Calculated properties

With the study of doping limits (r2SCAN, against HSE06's band edges), we obtain for NaO5SiTa (C2/c) a p-type pinning energy relative to the VBM of 1.60 eV.

With r2SCAN + SOC, we obtain for AuLaP2Zn (P3m1) a valence-band spin splitting Δ_v of 40 meV, a valence-band spin-splitting coefficient α of 0.92 eV Å, a magnitude of the conduction-band spin splitting of 14 meV and a CB spin-splitting coefficient α of 0.34 eV Å.